Calculated properties

Formula & Symmetry & Method & K$_0$ [GPa] \\
\hline
La$_2$Pd$_6$Ga & R-3m & r2SCAN & 117 \\
Cu$_3$TaTe$_3$S & R3m & r2SCAN+rVV10 & 41 \\